Within r2SCAN+rVV10, a Cu$_{2}$ZnGeTe$_{4}$(001) slab (I$\bar{4}$2m, #121) is found to have a surface energy σ of 0.52 J m-2. a neodymium iridate(011) slab (Imm2, #44) was studied in r²SCAN, where its surface energy σ equals 1.33 J m-2. The (100) surface of LuCoO3 perovskite (Pnma) (8.1 Å film) was studied in PBEsol, where its surface energy σ equals 1.71 J m-2. Within r²SCAN, the (111) surface of ZrRhSb (F-43m) (remark: may be polar) is found to have a surface energy σ of 1.87 J m-2. Within PBEsol, a lithium oxide(001) slab (Pnma, #62) (slab thickness = 11.7 Å) is found to have a surface energy σ of 0.67 J m-2. Within r²SCAN, a Nb$_{4}$Ru(20$\bar{1}$) slab (C2/m, #12) is found to have a surface energy σ of 2.63 J m-2. The (110) surface of Ge3AsP3 (Pnma) was studied in r²SCAN, where its surface energy σ equals 0.53 J m-2. Within PBEsol, the (100) surface of CoNi2Si6 (C2/c) (no spin) is found to have a surface energy σ of 1.42 J m-2. a Fe$_{6}$Co(21$\bar{3}$7) slab (R$\bar{3}$m, #166) was studied in r²SCAN, where its surface energy σ equals 2.70 J m-2. a SrLaGa$_{3}$(010) slab (Cmcm, #63) (Sr termination above Ga) was studied in r²SCAN, where its surface energy σ equals 0.35 J m-2. a La$_{5}$Ag$_{3}$(102) slab (I4/mcm, #140) was studied in r²SCAN, where its surface energy σ equals 0.78 J m-2. Within r2SCAN+rVV10, the (110) surface of MnRhNiGa (F-43m) (8.3 Å film) (remark: doubtful: it includes the strain energy of another functional's geometry) is found to have a surface energy σ of 2.13 J m-2. a K$_{2}$MgHg$_{2}$S$_{4}$(010) slab (Ibam, #72) was studied in r2SCAN+rVV10, where its surface energy σ equals 0.36 J m-2. Within r²SCAN, a K$_{4}$B$_{10}$O$_{15}$(OH)$_{4}$(100) slab (C2/c, #15) (H termination above half a plane of O, B, K, half a plane of O, O and O) is found to have a surface energy σ of 0.40 J m-2. Within r²SCAN, the (130) surface of Sc3CuO (Cmcm) (ending in Cu over Sc) is found to have a surface energy σ of 1.30 J m-2. Within r²SCAN, an Y$_{2}$Ru$_{4}$IrB$_{4}$(111) slab (Fmmm, #69) (half a plane of Ru termination above Y) is found to have a surface energy σ of 2.29 J m-2. Within r2SCAN+rVV10, a CeThO$_{4}$(01$\bar{1}$4) slab (P$\bar{3}$m1, #164) is found to have a surface energy σ of 1.68 J m-2. an ordered Mg$_{0.4}$Zn$_{0.6}$Se$_{0.8}$Te$_{0.2}$(11$\bar{2}$0) slab (R3m, #160) (slab thickness = 6.2 Å) was studied in HSEsol+SOC (remark: doubtful: it includes the strain energy of another functional's geometry), where its surface energy σ equals 0.41 J m-2. Within r²SCAN, an YCu$_{4}$Si$_{2}$(110) slab (P4$_{2}$/mnm, #136) is found to have a surface energy σ of 1.60 J m-2. a chlorine pentafluoride(100) slab (I4, #79) was studied in r²SCAN, where its surface energy σ equals 0.03 J m-2. Within r²SCAN, the (010) surface of LiYI4 (P2/c) is found to have a surface energy σ of 0.08 J m-2. Within r²SCAN, a Lu$_{2}$Ni$_{2}$O$_{7}$(331) slab (Fd$\bar{3}$m, #227) (spin-restricted) (remark: may be polar) is found to have a surface energy σ of 1.67 J m-2. Within r²SCAN, a Mg$_{7}$SiN$_{6}$(112) slab (Ibam, #72) (remark: may be polar) is found to have a surface energy σ of 1.79 J m-2. The (110) surface of TiNb2Mo3 (P4/mmm) (9.0 Å film) was studied in BEEF-vdW (remark: doubtful: it includes the strain energy of another functional's geometry), where its surface energy σ equals 2.46 J m-2.